hexagonal titanium tantalum boride TiTa$_{2}$B$_{6}$ [P6/mmm] by r2SCAN -> reflectance at 450 nm 47 %, reflectance at 550 nm 62 %, reflectance at 633 nm 65 %, reflectance at 650 nm 65 %
hexagonal MoIr$_{3}$ intermetallic [P6$_{3}$/mmc], Ir-site Y (YIr), sublattice concentration 1/18 by r2SCAN+SOC (remark: doubtful: it includes the strain energy of another functional's geometry) -> substitution energy 1.7 eV
monoclinic rubidium silver fluoride RbAg$_{2}$F$_{4}$ [C2/c] by r2SCAN shifted to the HSE06 gap -> calculated E$_{onset}$ − E$_{g}$ 0.02 eV, direct absorption onset at α = 10 μm⁻¹ 1.77 eV, limiting efficiency of a 0.5-micrometre-thick solar cell based on the direct absorption spectrum 24.7 %
Ag2Ti4O9 [C2/m], interstitial H by r2SCAN with HSE06 band edges -> number of unpaired electrons (q = +1) 0.00, number of unpaired electrons (q = 0) 1, number of unpaired electrons (q = -1) 0.00